DFT results

KLi₂Bi₃S₆ in C2/m, monoclinic | r2SCAN | VB1–VB2 splitting: 0.27 eV
Rb₂Pb₂O₃ in I2₁3, cubic | r2SCAN | VB1–VB2 splitting: 1.20 eV
Mg₂O(SO₄) in C2/m, monoclinic | r2SCAN | VB1–VB2 splitting: 0.40 eV
Ag₃TaTe₄ in P4̄3m, cubic | r²SCAN+rVV10 | VB1–VB2 splitting: 0.00 eV
C4H4F3LiO6S in P21/c | r²SCAN+rVV10 | VB1–VB2 splitting: 0.00 eV